[DFT (r2SCAN)] Ba5HfN4F2 [Amm2]: pressure coefficient of the band gap dE_g/dP = 33.8 meV/GPa, computed ∂Eg/∂(ln V) = -1.99 eV, computed V(∂Eg^dir/∂V) = -1.95 eV, bulk modulus (K) = 59.0 GPa
[DFT (r2SCAN)] orthorhombic CsAlH4: pressure coefficient of the band gap dE_g/dP = -63.0 meV/GPa, computed ∂Eg/∂(ln V) = 0.62 eV, bulk modulus (K) = 9.8 GPa
[r²SCAN+rVV10] C16H12Cl2HgN4O2 [P-1]: pressure coefficient of the band gap dE_g/dP = -360 meV/GPa, computed ∂Eg/∂(ln V) = 4.35 eV, computed V(∂Eg^dir/∂V) = 2.06 eV, bulk modulus (K) = 12.1 GPa
[DFT (r2SCAN)] AuIrS2 [P63/mmc]: pressure coefficient of the band gap dE_g/dP = 6.9 meV/GPa, computed ∂Eg/∂(ln V) = -0.85 eV, computed V(∂Eg^dir/∂V) = 0.06 eV, bulk modulus (K) = 123 GPa
[r²SCAN+rVV10] AuInSe2 [P42/m]: pressure coefficient of the band gap dE_g/dP = -167 meV/GPa, computed ∂Eg/∂(ln V) = 2.62 eV, computed V(∂Eg^dir/∂V) = 0.77 eV, bulk modulus (K) = 15.7 GPa
[r²SCAN+U] FeAl2TeO8 [Cmmm]: pressure coefficient of the band gap dE_g/dP = 18.4 meV/GPa, computed ∂Eg/∂(ln V) = -4.02 eV, computed V(∂Eg^dir/∂V) = -4.09 eV, d ln M/d ln V = 0.65, bulk modulus (K) = 218 GPa
[r²SCAN+rVV10] C6H8Cl4N4Pd [P21/c]: pressure coefficient of the band gap dE_g/dP = -21.3 meV/GPa, computed ∂Eg/∂(ln V) = 0.41 eV, computed V(∂Eg^dir/∂V) = 0.36 eV, bulk modulus (K) = 19.0 GPa
[DFT (r2SCAN)] CaBi2S2F4 [I4/mmm]: pressure coefficient of the band gap dE_g/dP = -5.2 meV/GPa, computed ∂Eg/∂(ln V) = 0.51 eV, computed V(∂Eg^dir/∂V) = 0.79 eV, bulk modulus (K) = 98.2 GPa